First-principles data

Compound  Space group  System  Method  Result
BeBON  R3m  temperature: 300  r2SCAN  c-axis κ_lat at 300 K from first-principles Boltzmann transport (r²SCAN) 257.77 W/m·K
Ag2SiSe3  Cc, no. 9  -  r2SCAN  cell volume per atom 24 A^3/atom
PrCuGa3  I4mm, no. 107  -  r2SCAN  electric field gradient Vzz at Cu -0.43 ×10²¹ V/m²; Cu-site field-gradient asymmetry parameter 0.00; magnitude of CQ(Cu) 2.31 MHz; highest ν_NQR(Cu) 1.16 MHz
Gd3CuGeS7  P63, no. 173  -  r2SCAN  electron density-of-states effective mass 2.1 m0; conduction band effective density of states Nc at 300 K 7.7e+19 per cm³; energy distance to the next-lowest conduction band with the same spin orientation 0.07 eV; energy separation to the opposite-spin conduction band minimum 0.01 eV; hole effective mass 1.4 m0; hole density-of-states effective mass 1.7 m0